r2SCAN+rVV10 predicts that triclinic C13H18N2O3Sn in P-1, triclinic has an average QTAIM atomic volume of N of 14.1 Å3, an average QTAIM atomic volume of H of 6.5 Å3, an average QTAIM atomic volume of Sn of 13.1 Å3, an average QTAIM atomic volume of C of 9.7 Å3 and an average QTAIM atomic volume of O of 14.0 Å3.
r2SCAN+U predicts that (NH4)2NaCrF6 in Fm-3m has an average QTAIM atomic volume of Na of 8.4 Å3, an average QTAIM atomic volume of Cr of 7.2 Å3, an average QTAIM atomic volume of N of 14.6 Å3, an average QTAIM atomic volume of H of 2.2 Å3 and an average QTAIM atomic volume of F of 14.9 Å3.
r2SCAN+rVV10 gives gamma-PdCl2 in P21/c an average QTAIM atomic volume of Pd of 17.7 Å3 and an average QTAIM atomic volume of Cl of 23.6 Å3.
r2SCAN predicts that tetragonal Mn3Pd12Zn in P4/mmm, tetragonal has an average QTAIM atomic volume of Mn of 10.8 Å3, an average QTAIM atomic volume of Pd of 16.0 Å3 and an average QTAIM atomic volume of Zn of 11.2 Å3.
r2SCAN predicts that TiTaW14 in Cmmm has an average QTAIM atomic volume of Ti of 9.4 Å3, an average QTAIM atomic volume of Ta of 14.2 Å3 and an average QTAIM atomic volume of W of 16.6 Å3.
r2SCAN gives V2FeGe in Ama2 an average QTAIM atomic volume of V of 10.8 Å3, an average QTAIM atomic volume of Fe of 12.7 Å3 and an average QTAIM atomic volume of Ge of 16.7 Å3.
r2SCAN+rVV10 predicts that BaI4 in P-1 has an average QTAIM atomic volume of Ba of 29.3 Å3 and an average QTAIM atomic volume of I of 45.8 Å3.
r2SCAN predicts that rhombohedral Na2LiScCl6 in R3, rhombohedral has an average QTAIM atomic volume of Na of 9.5 Å3, an average QTAIM atomic volume of Li of 3.9 Å3, an average QTAIM atomic volume of Sc of 9.7 Å3 and an average QTAIM atomic volume of Cl of 32.7 Å3.
r2SCAN gives monoclinic V2MnPd6 in C2/m, monoclinic an average QTAIM atomic volume of V of 10.5 Å3, an average QTAIM atomic volume of Mn of 11.5 Å3 and an average QTAIM atomic volume of Pd of 16.6 Å3.
r2SCAN+rVV10 predicts that rhombohedral La8AsTe4S3 in R-3m, rhombohedral has an average QTAIM atomic volume of La of 23.9 Å3, an average QTAIM atomic volume of As of 34.0 Å3, an average QTAIM atomic volume of Te of 41.6 Å3 and an average QTAIM atomic volume of S of 29.0 Å3.
r2SCAN+rVV10 predicts that SnGe3Cl8 in P1 has an average QTAIM atomic volume of Sn of 26.0 Å3, an average QTAIM atomic volume of Ge of 20.7 Å3 and an average QTAIM atomic volume of Cl of 31.0 Å3.
r2SCAN predicts that Ta2Fe3Rh in P63/mmc has an average QTAIM atomic volume of Ta of 15.1 Å3, an average QTAIM atomic volume of Fe of 12.1 Å3 and an average QTAIM atomic volume of Rh of 17.3 Å3.
r2SCAN+rVV10 gives orthorhombic In5P3S3 in Pmm2, orthorhombic an average QTAIM atomic volume of In of 20.4 Å3, an average QTAIM atomic volume of P of 29.2 Å3 and an average QTAIM atomic volume of S of 33.0 Å3.
r2SCAN+rVV10 predicts that Hg3CdH4 in Immm has an average QTAIM atomic volume of Hg of 35.7 Å3, an average QTAIM atomic volume of Cd of 25.9 Å3 and an average QTAIM atomic volume of H of 10.0 Å3.
r2SCAN+U+rVV10 gives K3PbMn2Cl9 in P-3m1 an average QTAIM atomic volume of K of 23.5 Å3, an average QTAIM atomic volume of Pb of 23.4 Å3, an average QTAIM atomic volume of Mn of 10.9 Å3 and an average QTAIM atomic volume of Cl of 32.7 Å3.
r2SCAN predicts that orthorhombic LaSc5In6 in Immm, orthorhombic has an average QTAIM atomic volume of La of 24.4 Å3, an average QTAIM atomic volume of Sc of 13.9 Å3 and an average QTAIM atomic volume of In of 31.9 Å3.
r2SCAN predicts that tetragonal GdFeSi in P4/nmm, tetragonal has an average QTAIM atomic volume of Gd of 20.1 Å3, an average QTAIM atomic volume of Fe of 13.4 Å3 and an average QTAIM atomic volume of Si of 21.9 Å3.
r2SCAN+rVV10 gives rhombohedral CsScTeSe in R3m, rhombohedral an average QTAIM atomic volume of Cs of 36.4 Å3, an average QTAIM atomic volume of Sc of 11.6 Å3, an average QTAIM atomic volume of Te of 43.2 Å3 and an average QTAIM atomic volume of Se of 36.4 Å3.
r2SCAN+rVV10 predicts that RhHfTe4 in P2/m has an average QTAIM atomic volume of Rh of 17.6 Å3, an average QTAIM atomic volume of Hf of 14.5 Å3 and an average QTAIM atomic volume of Te of 34.1 Å3.
r2SCAN gives rhombohedral BaAu6Ge3 in R3, rhombohedral an average QTAIM atomic volume of Ba of 24.8 Å3, an average QTAIM atomic volume of Au of 24.2 Å3 and an average QTAIM atomic volume of Ge of 17.2 Å3.
r2SCAN predicts that orthorhombic Y4Au3Al in Pmm2, orthorhombic has an average QTAIM atomic volume of Y of 16.8 Å3, an average QTAIM atomic volume of Au of 32.7 Å3 and an average QTAIM atomic volume of Al of 27.6 Å3.
r2SCAN+rVV10 gives C10H22N2O4Zn in C2/c an average QTAIM atomic volume of N of 8.8 Å3, an average QTAIM atomic volume of H of 6.3 Å3, an average QTAIM atomic volume of Zn of 10.4 Å3, an average QTAIM atomic volume of C of 8.1 Å3 and an average QTAIM atomic volume of O of 16.8 Å3.
r2SCAN predicts that rhombohedral Rh2AuSn4 in R-3m, rhombohedral has an average QTAIM atomic volume of Rh of 20.1 Å3, an average QTAIM atomic volume of Au of 24.0 Å3 and an average QTAIM atomic volume of Sn of 20.7 Å3.
r2SCAN gives La2Y2Au3 in I213 an average QTAIM atomic volume of La of 23.8 Å3, an average QTAIM atomic volume of Y of 17.2 Å3 and an average QTAIM atomic volume of Au of 35.9 Å3.